DFT results

La2Cu3AuSn4 (space group #115) by r2SCAN -> resistivity times mean free path along worst axis 24.7 ×10⁻¹⁶ Ω m²
LaIrSe3 (space group Pnma) by HSE06 -> calculated band gap 1.02 eV